Task: estimate the r2SCAN result for tetragonal Sc-Ir-Au compound Sc₅IrAu₄ in No. 123.
Answer: resistivity × MFP, worst axis 14.2 ×10⁻¹⁶ Ω m²

Task: estimate the r2SCAN result for hexagonal Gd₃CoAl₃Ge₂ (gadolinium cobalt aluminum germanide) in No. 189.
Answer: resistivity × MFP, worst axis 43.5 ×10⁻¹⁶ Ω m²

Q: What does r2SCAN give for MgIn2Ge in P4/mmm?
A: The resistivity × MFP, worst axis is 8.64 ×10⁻¹⁶ Ω m².

Q: What does r2SCAN give for orthorhombic Zr₂TiN (zirconium titanium nitride) in No. 71?
A: The resistivity × MFP, worst axis is 24.9 ×10⁻¹⁶ Ω m².

Q: What does r2SCAN give for CrCo2Rh9 in P4/mmm?
A: The resistivity × MFP, worst axis is 7.08 ×10⁻¹⁶ Ω m² and the degree of transport spin polarisation is -13 %.

Q: What does r2SCAN give for monoclinic Nb₄V₂Ge₃C₃ in No. 15?
A: The resistivity × MFP, worst axis is 18.9 ×10⁻¹⁶ Ω m².

Task: estimate the r2SCAN result for Zr12In3Al in P4/mmm.
Answer: resistivity × MFP, worst axis 19.0 ×10⁻¹⁶ Ω m²

Task: estimate the r2SCAN result for La2PdAu3Ge4 in P-4m2.
Answer: resistivity × MFP, worst axis 28.9 ×10⁻¹⁶ Ω m²

Q: What does r2SCAN give for orthorhombic InSe₂ (indium selenide) in No. 63?
A: The resistivity × MFP, worst axis is 405 ×10⁻¹⁶ Ω m².

Q: What does r2SCAN+rVV10 give for tetragonal Sc₅GeBi₄ in No. 87?
A: The resistivity × MFP, worst axis is 34.3 ×10⁻¹⁶ Ω m².

Q: What does r2SCAN give for hexagonal LaCoP (lanthanum cobalt phosphide) in No. 194?
A: The resistivity × MFP, worst axis is 80.6 ×10⁻¹⁶ Ω m².

Q: What does r2SCAN give for tetragonal BiU₂N₂ (bismuth uranium nitride) in No. 139?
A: The resistivity × MFP, worst axis is 63.1 ×10⁻¹⁶ Ω m² and the degree of transport spin polarisation is 32 %.

Task: estimate the r2SCAN result for MoPd2Ge3 in Pmc21.
Answer: resistivity × MFP, worst axis 45.3 ×10⁻¹⁶ Ω m²

Q: What does r2SCAN give for orthorhombic Ti-Mo-Ni compound TiMoNi₆ in No. 25?
A: The resistivity × MFP, worst axis is 22.8 ×10⁻¹⁶ Ω m².

Task: estimate the r2SCAN result for tetragonal Fe-Ni-Au compound Fe₂Ni₉Au in No. 123.
Answer: resistivity × MFP, worst axis 11.9 ×10⁻¹⁶ Ω m² and degree of transport spin polarisation 68 %

Q: What does r2SCAN give for orthorhombic Nb-Ru compound Nb₁₃Ru₃ in No. 38?
A: The resistivity × MFP, worst axis is 10.0 ×10⁻¹⁶ Ω m².